DFT results

- aluminum bromide in P2_1/c, no. 14: PBE+D3 conventional cell volume 525.1 Å³, number of atoms in the cell 16
- C6H8N10 in P2_1/c, no. 14: r2SCAN+rVV10 unit cell volume 451.2 Å³, number of formula units Z 2, volume per atom 9.400 Å³